DFT results

1. IrPtB2 (#187): DFT-r2SCAN total magnetization 0.00 μB per formula unit
2. RbVSe2 (#119): DFT-PBEsol (remark: another spin order may be lower) net moment 2.0 μB/formula unit
3. Ag2YScO4 (#58): DFT-PBE net moment 0.00 μB/formula unit
4. Ba5Mo3S11 (#39): r2SCAN+rVV10 magnetic moment per formula unit 0.00 μB
5. Ca3Ga3Ge2TaO14 (#150): DFT-HSE06 total magnetization 0.00 μB per formula unit
6. Ta3V (Cmcm): DFT-r2SCAN net moment per formula unit 0.00 μB
7. Mn2Pd5Co (#156): DFT-PBEsol (remark: another spin order may be lower) total magnetization 10.28 μB per formula unit
8. TiPd3In2 (#164): DFT-r2SCAN magnetic moment per formula unit 0.00 μB
9. Ta3V8Au (#156): DFT-r2SCAN total magnetic moment 0.00 μB/formula unit
10. NiPtF6 (#148): DFT-PBEsol net magnetic moment 2.0 μB/formula unit
11. Cd2CoAs2O8 (#2): DFT-PBEsol (remark: another spin order may be lower) magnetic moment 3.00 μB/formula unit
12. ZnGa2GeAs4 (I-42m): r2SCAN+rVV10 net magnetic moment 0.00 μB per formula unit
13. K2Au3 (#71): DFT-PBEsol total magnetic moment per formula unit 0.00 Bohr magnetons
14. ThZr2O6 (#59): DFT-r2SCAN magnetic moment 0.00 μB per formula unit
15. Na2PbPoSe4 (#65): r2SCAN+rVV10 total magnetization 0.00 μB per formula unit
16. MnRu4Pb3 (#139): DFT-HSE06 total magnetic moment 0.00 μB per formula unit